Calculated properties

DFT (PBE) gives Pb2BiTaO6 [P4/mmm] a unit-cell volume (Z = 1) of 157.3 Å³.

r2SCAN meta-GGA gives Mn3CoB4 [Pm] a unit-cell volume (Z = 1) of 65.36 Å³.